compound	space group	functional	result
AlTa2Zr3	Cmmm, #65	GGA-PBEsol	unit cell volume (12 atoms) 234.6 Å³
NbHf4N5	I4/mmm, #139	PET-OMat-S (machine-learned potential)	volume of the unit cell (20 atoms) 231.0 Å³; volume per atom 11.55 Å³
Mo2MgSe7	P21, #4	r2SCAN+rVV10	unit cell volume (Z = 8) 1803 Å³
HgSb2	I4122, #98	GGA-PBEsol	unit cell volume 370.5 Å³; number of formula units Z 4; volume per atom 30.88 Å³